Computed values

formula; symmetry; method; VB1–VB2 splitting [eV]
monoclinic Cs2CaCu2Cl6; No. 12; r2SCAN+rVV10; 0.00
tetragonal AgGaSiSe4; No. 82; r2SCAN+rVV10; 0.63
rhombohedral ordered Na0.5Li0.5F; No. 166; r2SCAN; 0.00
osarsite (OsAsS); P21/c; r2SCAN; 0.00